Simulation summary

Q: What does PET-MAD-S 1.6 (machine-learned potential) give for In6N5As [#8]?
A: The volume of the unit cell is 415.1 Å³, the number of atoms in the cell is 24 and the volume per atom is 17.30 Å³.

Q: What does r²SCAN+rVV10 give for K4H2Cl [#166]?
A: The volume of the unit cell (hexagonal axes) is 649.3 Å³, the number of atoms in the cell is 21 and the volume per atom is 30.92 Å³.

Q: What does HSE06 give for murdochite-type Mg6MnO8?
A: The unit cell volume (Z = 4) is 583.8 Å³.

Task: estimate the SevenNet-l3i5 (machine-learned potential) result for MoSiC2 [#186].
Answer: unit cell volume (8 atoms) 92.30 Å³

Task: estimate the r2SCAN result for Yb2Si [#225].
Answer: unit-cell volume (12 atoms) 335.5 Å³ and volume per atom 27.96 Å³

Task: estimate the PBE result for ScInN2 [#12].
Answer: volume of the unit cell 197.0 Å³, number of atoms in the cell 16 and volume per atom 12.31 Å³

Task: estimate the rev-vdW-DF2 result for fcc Ga.
Answer: cell volume (4 atoms) 76.91 Å³

Task: estimate the MACE-MPA-0 (machine-learned potential) result for Ag4SnSb [#99].
Answer: unit cell volume 129.0 Å³ and number of formula units Z 1

Q: What does r2SCAN give for Sr2Ni4Mg5Zn [#65]?
A: The volume of the conventional unit cell (24 atoms) is 475.5 Å³.

Task: estimate the PBE+U result for Mg2Ni2OF6 [#227].
Answer: cell volume 985.6 Å³ and number of atoms in the cell 88

Q: What does MACE-MPA-0 (machine-learned potential) give for RhCoNi2Pt2 [#8]?
A: The unit cell volume is 160.3 Å³ and the number of formula units Z is 2.

Q: What does r²SCAN+U give for NaV2O5 [Pmmn]?
A: The unit-cell volume (Z = 2) is 194.6 Å³.

Q: What does r²SCAN+D3(BJ)+SOC give for RbCsSc2Se4 [#187]?
A: The volume of the unit cell is 222.5 Å³ and the number of atoms in the cell is 8.

Q: What does SevenNet-0 (machine-learned potential) give for Hg2Zn3SeTe4 [Imm2]?
A: The volume of the unit cell is 621.6 Å³ and the number of formula units Z is 2.

Q: What does PBE give for RhPb2 [#140]?
A: The unit cell volume (12 atoms) is 274.6 Å³.

Task: estimate the LDA result for InGa3NSb3 [P3m1].
Answer: unit cell volume (Z = 1) 199.1 Å³

Q: What does PBEsol give for Ru2AlP [#63]?
A: The unit cell volume (Z = 4) is 213.0 Å³.

Task: estimate the PET-MAD-S 1.6 (machine-learned potential) result for In2Ga3PAs4 [R3m].
Answer: cell volume (hexagonal axes) 736.0 Å³ and number of formula units Z 3

Task: estimate the PET-MAD-S 1.6 (machine-learned potential) result for Na2InClBr2 [#156].
Answer: unit cell volume 168.3 Å³ and number of atoms in the cell 6

Task: estimate the MACE-MPA-0 (machine-learned potential) result for NaTaN2 [#166].
Answer: cell volume V (hexagonal axes) 148.5 Å³ and number of formula units Z 3

Q: What does PBE give for ZrTe [#187]?
A: The unit cell volume (Z = 1) is 48.51 Å³.

Task: estimate the r2SCAN result for RhGeO4 [#65].
Answer: cell volume (Z = 2) 119.0 Å³

Q: What does r2SCAN give for MgPtIn [#62]?
A: The conventional cell volume is 231.4 Å³, the number of atoms in the cell is 12 and the volume per atom is 19.28 Å³.

Q: What does optPBE-vdW give for SiGe [#166]?
A: The volume of the conventional unit cell (hexagonal axes) is 265.9 Å³, the number of formula units Z is 6 and the volume per atom is 22.15 Å³.

Task: estimate the r2SCAN result for GdTaO4 [#88].
Answer: cell volume V (Z = 4) 306.5 Å³ and volume per atom 12.77 Å³

Q: What does PBEsol+U give for LuAlO3 [#167]?
A: The unit cell volume (hexagonal axes, Z = 6) is 295.6 Å³.

Q: What does PBEsol give for Pt2In3Ga [#224]?
A: The volume of the unit cell (12 atoms) is 247.1 Å³ and the volume per atom is 20.60 Å³.

Task: estimate the r2SCAN result for Sc5C3As [#63].
Answer: unit cell volume (Z = 16) 2235 Å³

Task: estimate the r2SCAN result for Pb2Ga(SeO3)2BrF2 [#4].
Answer: unit cell volume 454.2 Å³ and number of formula units Z 2

Q: What does r²SCAN+D3(BJ) give for VZrS3Te [#156]?
A: The unit-cell volume is 135.1 Å³ and the number of atoms in the cell is 6.

Q: What does PBEsol give for CoAuSn8 [#21]?
A: The cell volume V (Z = 2) is 463.2 Å³.

Task: estimate the r2SCAN result for AgBC4P3N [#160].
Answer: volume of the conventional unit cell (hexagonal axes, 30 atoms) 743.7 Å³ and volume per atom 24.79 Å³